Crystal, Symmetry, Functional, Hull distance [meV atom⁻¹], Cohesion energy [eV/atom], DOS at E_F [per eV per atom], Unrenormalized Sommerfeld coefficient γ_0 [mJ/(mol K²)], Density [g/cm³], Formation energy per atom including spin-orbit coupling [eV/atom]
AgPt2Se4, Fd-3m, r2SCAN meta-GGA, 61, 3.81, 0.63, 10.29, 8.65, -0.322
Pd₁₂AuIn₃, No. 123, r2SCAN meta-GGA, 21, 4.12, 0.69, 25.9, 11.91, -0.377